Zr6Co4AgAu (I4/mmm) by HSE12s (remark: doubtful: it includes the strain energy of another functional's geometry) -> E_mix (ref. Zr3Co2Au and Zr3Co2Ag, both P4/mmm) 324.7 meV atom⁻¹